First-principles data

Within r2SCAN shifted to the HSE06 gap, monoclinic ThCaSi<sub>2</sub>O<sub>7</sub> in C2 is found to have a refractive index at 589 nm at 8° to the c axis of 1.70, an index of refraction for b-polarized light (589 nm) of 1.74 and a refractive index nearly perpendicular to (100) at a wavelength of 589 nm of 1.74.
tetragonal NaFrS in P4/nmm was studied in r2SCAN+rVV10 shifted to the HSE06 gap, where its n<sub>o</sub>(589 nm) equals 2.08 and its index of refraction for c-polarized light (589 nm) equals 2.09.
orthorhombic VRb<sub>2</sub>Cl<sub>5</sub> in Fmm2 was studied in r2SCAN+U+rVV10 shifted to the HSE06 gap, where its refractive index for 589 nm light polarised parallel to the a-axis equals 1.71, its index of refraction for b-polarized light (589 nm) equals 1.67 and its index of refraction for c-polarized light (589 nm) equals 1.68.
Within r2SCAN+rVV10 shifted to the HSE06 gap, triclinic C<sub>10</sub>H<sub>26</sub>IKN<sub>2</sub>O<sub>6</sub> in P-1 is found to have a refractive index at 589 nm at 44° to the c axis of 1.59, a refractive index at 589 nm at 46° to the c axis of 1.64 and a refractive index at 589 nm for light polarized at 39° to a of 1.68.
Within r2SCAN shifted to the HSE06 gap, monoclinic Cu<sub>2</sub>Na<sub>3</sub>RbAs<sub>2</sub> in Pm is found to have a refractive index at 589 nm for light polarized at 24° to a of 2.81, a refractive index at 589 nm at 39° to the c axis of 3.34 and an index of refraction for b-polarized light (589 nm) of 4.09.
hexagonal BiRb<sub>6</sub>Sb in P-6m2 was studied in r2SCAN shifted to the HSE06 gap with spin–orbit coupling, where its n<sub>o</sub>(589 nm) equals 2.42 and its index of refraction for c-polarized light (589 nm) equals 2.76.
Within r2SCAN shifted to the HSE06 gap, Pd2MoO6 in P42/mnm is found to have a n<sub>o</sub>(589 nm) of 1.46 and an index of refraction for c-polarized light (589 nm) of 1.80.
Within r2SCAN+U+rVV10 shifted to the HSE06 gap, trigonal PuMnRbBr<sub>6</sub> in P-31c is found to have a n<sub>o</sub>(589 nm) of 1.74 and an index of refraction for c-polarized light (589 nm) of 1.70.
rhombohedral Al<sub>3</sub>O<sub>7</sub>P in R3m was studied in r2SCAN shifted to the HSE06 gap, where its n<sub>o</sub>(589 nm) equals 1.65 and its index of refraction for c-polarized light (589 nm) equals 1.64.
Within r2SCAN shifted to the HSE06 gap, orthorhombic UCa<sub>2</sub>S<sub>4</sub> in Pbam is found to have a refractive index for 589 nm light polarised parallel to the a-axis of 2.30, an index of refraction for b-polarized light (589 nm) of 2.31 and an index of refraction for c-polarized light (589 nm) of 2.44.
CaCoF4 in Cmmm was studied in r2SCAN+U shifted to the HSE06 gap, where its refractive index for 589 nm light polarised parallel to the a-axis equals 1.47, its index of refraction for b-polarized light (589 nm) equals 1.47 and its index of refraction for c-polarized light (589 nm) equals 1.50.
Within r2SCAN shifted to the HSE06 gap, monoclinic Nb<sub>4</sub>Ti<sub>3</sub>Ba<sub>2</sub>O<sub>18</sub> in P2<sub>1</sub>/c is found to have a refractive index at 589 nm for light polarized at 42° to a of 2.23, a refractive index at 589 nm at 20° to the c axis of 2.25 and an index of refraction for b-polarized light (589 nm) of 2.28.
BaNiFeF7 in Cc was studied in r2SCAN+U shifted to the HSE06 gap, where its principal refractive index at 589 nm (axis nearly normal to the ab plane) equals 1.59, its index of refraction for b-polarized light (589 nm) equals 1.61 and its refractive index at 589 nm for light polarized at 10° to a equals 1.63.
Within r2SCAN shifted to the HSE06 gap, BaPH in R3m is found to have a n<sub>o</sub>(589 nm) of 2.96 and an index of refraction for c-polarized light (589 nm) of 2.77.
Rb3CeBi2Se6 in C2/m was studied in r2SCAN+rVV10 shifted to the HSE06 gap, where its refractive index at 589 nm normal to the ab plane equals 2.39, its index of refraction for b-polarized light (589 nm) equals 2.61 and its refractive index for 589 nm light polarised parallel to the a-axis equals 2.61.
KIn(SO4)2 in C2/m was studied in r2SCAN shifted to the HSE06 gap, where its refractive index at 589 nm for light polarized at 20° to a equals 1.57, its index of refraction for b-polarized light (589 nm) equals 1.58 and its refractive index at 589 nm at 15° to the c axis equals 1.60.